{"formula": "Cu4TiS4", "sg": "I-42m", "xc": "HSEsol", "volume of the conventional unit cell [Å³]": 305.6, "number of atoms in the cell": 18, "volume per atom [Å³]": 16.98}
{"formula": "rutile GeO2", "xc": "PBE+D3(BJ)", "unit-cell volume [Å³]": 58.27, "number of formula units Z": 2}
{"formula": "Co3NiGe4", "sg": "No. 12", "xc": "r2SCAN meta-GGA", "cell volume V [Å³]": 208.4, "number of atoms in the cell": 16, "volume per atom [Å³]": 13.02}
{"formula": "Pt4Ag2SeS5", "sg": "No. 8", "xc": "PET-OMat-S+D3(BJ) (machine-learned potential)", "unit cell volume [Å³]": 437.5, "number of atoms in the cell": 24}
{"formula": "AuCu5Cl6", "sg": "P3m1", "xc": "DFT-LDA", "volume of the unit cell [Å³]": 224.0, "number of formula units Z": 1}
{"formula": "Dy2NpN4", "sg": "Pbam", "xc": "r2SCAN meta-GGA", "volume of the unit cell (Z = 2) [Å³]": 195.0}
{"formula": "B1 FeO", "xc": "rVV10", "volume of the conventional unit cell [Å³]": 78.96, "number of atoms in the cell": 8}
{"formula": "Ru2Co2Ni", "sg": "No. 10", "xc": "CHGNet 0.3.0 (machine-learned potential)", "conventional cell volume [Å³]": 123.4, "number of atoms in the cell": 10}
{"formula": "Ga5P2As2Sb", "sg": "Cm", "xc": "GFN1-xTB (tight binding)", "unit cell volume [Å³]": 484.2, "number of formula units Z": 2}
{"formula": "Cd6SSe5", "sg": "No. 156", "xc": "vdW-DF-cx", "conventional cell volume (12 atoms) [Å³]": 341.6}
{"formula": "Fe7Ni5", "sg": "No. 123", "xc": "r2SCAN meta-GGA", "volume of the conventional unit cell (Z = 1) [Å³]": 135.8}
{"formula": "TiFe6Ga", "sg": "P4/mmm", "xc": "r2SCAN meta-GGA", "volume of the conventional unit cell (Z = 1) [Å³]": 98.96}
{"formula": "Hf2MoNbN4", "sg": "No. 119", "xc": "r2SCAN meta-GGA", "unit cell volume (Z = 2) [Å³]": 176.5}
{"formula": "LuOBiS2", "sg": "No. 129", "xc": "rev-vdW-DF2", "unit cell volume [Å³]": 209.7, "number of formula units Z": 2}
{"formula": "RbBaVSe4", "sg": "Pnma", "xc": "r2SCAN meta-GGA", "volume of the conventional unit cell [Å³]": 876.1, "number of atoms in the cell": 28, "volume per atom [Å³]": 31.29}
{"formula": "CaZnS2", "sg": "No. 36", "xc": "r2SCAN meta-GGA", "volume of the unit cell [Å³]": 330.6, "number of atoms in the cell": 16, "volume per atom [Å³]": 20.66}
{"formula": "V3Cr3Ge2", "sg": "No. 25", "xc": "DFT (PBEsol)", "volume of the conventional unit cell (8 atoms) [Å³]": 97.76, "volume per atom [Å³]": 12.22}
{"formula": "demicheleite-(Cl) (BiSCl)", "xc": "PBE+D3(BJ)", "unit cell volume (Z = 4) [Å³]": 302.1, "volume per atom [Å³]": 25.17}
{"formula": "CrSi2-type NbGe2", "xc": "r2SCAN meta-GGA", "volume of the conventional unit cell (9 atoms) [Å³]": 145.5}
{"formula": "HfO2", "sg": "No. 137", "xc": "optB86b-vdW", "cell volume V [Å³]": 65.93, "number of formula units Z": 2}
{"formula": "LuIr2B2N", "sg": "No. 139", "xc": "HISS", "cell volume (Z = 2) [Å³]": 142.6, "volume per atom [Å³]": 11.88}
{"formula": "LiCuS", "sg": "P42/mmc", "xc": "DFT (PBEsol)", "volume of the unit cell (Z = 2) [Å³]": 83.41, "volume per atom [Å³]": 13.90}
{"formula": "BaMg2Bi2", "sg": "No. 164", "xc": "revPBE+D3(BJ)", "remark": "doubtful: the cell isn't fully relaxed", "unit cell volume [Å³]": 168.7, "number of formula units Z": 1, "volume per atom [Å³]": 33.74}
{"formula": "Zr3Pt4As4", "sg": "No. 121", "xc": "PET-OMat-S (machine-learned potential)", "unit cell volume (22 atoms) [Å³]": 470.4}